Computed values

Crystal & Space group & Functional & Result \\
\hline
IrCoMnNb & Pmmm & r2SCAN & V$_{zz}$(Nb) 4.70 ×10²¹ V/m²; η of the EFG at Nb 0.08; absolute value of eQV_zz/h at the niobium nucleus 36.4 MHz; highest Nb NQR frequency 6.06 MHz; V$_{zz}$(Mn) -1.85 ×10²¹ V/m²; η of the EFG at Mn 0.15 \\
cubic HfN(100)/hexagonal BeO(11$\bar{2}$0) & - & r2SCAN+rVV10 & d$_{min}$ (film–substrate) 1.85 Å; interface dipole Δ -0.94 eV \\